Sr2Ir4SbAs3 (space group P-4m2) | DFT (r2SCAN) | ⟨V_Bader⟩(Sr): 17.1 Å³ | ⟨V_Bader⟩(Ir): 22.3 Å³ | ⟨V_Bader⟩(Sb): 18.8 Å³ | ⟨V_Bader⟩(As): 17.7 Å³
Pu2C3-type C3Th2 | DFT (r2SCAN) | mean Bader charge on thorium atoms: 1.88 e | mean Bader charge on carbon atoms: -1.25 e
C5H5NO3SZn (space group P21/c) | r2SCAN+rVV10 | hole effective mass along the a axis: 2.6 m_e | hole effective mass along b: 3.6 m_e
AgO3Ta (space group R-3c), substitutional vanadium on the tantalum site | DD-RSH-CAM (remark: further charges may be stable) | triple donor level (3+/2+) above Ev: 0.66 eV | triple donor level (3+/2+) below Ec: 3.58 eV | double acceptor level (-/2-) above Ev: 2.11 eV | double acceptor level (-/2-) below Ec: 2.13 eV
MoCr2Ga (space group Ama2) | hybrid DFT (HSE06) | calculated Eg: 0.0 eV
Ag3FO (space group C2/m) | DFT (r2SCAN) | elastic modulus c46: 3.2 GPa
HoPtSi (space group Pnma) | DFT (r2SCAN) | bulk resistivity at room temperature: 32 μΩ cm
Mn3Pt12Ag (space group P4/mmm) | DFT (r2SCAN) | magnetic moment per atom: 0.0 μB/atom
Ir2Sn5Zn3 (space group P1) | DFT (r2SCAN) | E_form: 0.0 eV per atom
CoSiTi (space group Pnma), cobalt–silicon anti-site defect pair, charge: 0 | DFT (r2SCAN) | formation energy of a pair of neighbouring anti-site defects: 2.67 eV
WAlS4 (space group Cmmm), +5.4% shear strain between [100] and [001] | optPBE-vdW (remark: without LO-TO splitting) | highest phonon wavenumber at q = 0 (without LO–TO splitting): 450 cm^-1
Ta4MoWFe2 (space group P4/mmm), 1 + 1 superlattice | EAM (force field) | Voigt–Reuss–Hill shear modulus: 72.79 GPa | Young's modulus E in the Hill approximation: 193.0 GPa | elastic modulus C11: 242.9 GPa | elastic modulus C12: 156.8 GPa | elastic modulus C13: 148.8 GPa | elastic modulus C33: 271.6 GPa
85SiO2·15GeO2 glass | r2SCAN+rVV10 (remark: a learned potential made the glass; the cells have voids) | cv (harmonic, 100 K): 0.247 J/(g K) | cv (harmonic, 150 K): 0.384 J/(g K) | cv (harmonic, 200 K): 0.499 J/(g K) | cv (harmonic, 250 K): 0.596 J/(g K) | cv (harmonic, 300 K): 0.677 J/(g K) | cv (harmonic, 400 K): 0.800 J/(g K)
Ba2AgIn (space group P4/mmm) | DFT (r2SCAN) | Vzz(Ba): -1.86 ×10²¹ V/m² | EFG asymmetry (Ba): 0.00 | magnitude of the Ba quadrupole coupling constant: 10.6 MHz | highest nuclear quadrupole resonance frequency of barium: 5.30 MHz | Vzz(Ag): -1.63 ×10²¹ V/m² | EFG asymmetry (Ag): 0.00
Zr2HfS2Se4 (space group P3m1), on the lattice of Zr2PtS2Se4 | HISS | calculated smallest valence-to-conduction band gap at the same k-point: 2.057 eV
La2MgRh2 (space group Immm) | DFT (r2SCAN) | worst-axis resistivity scaling figure of merit ρ0 × λ: 17.6 ×10⁻¹⁶ Ω m²